First-principles data

Q: What does r2SCAN meta-GGA give for Cr₄OsGaC₂ in P-6m2 (anion: C)?
A: The ΔE_rxn for hydrolytic decomposition yielding CH₄ is -1.91 eV per H₂O.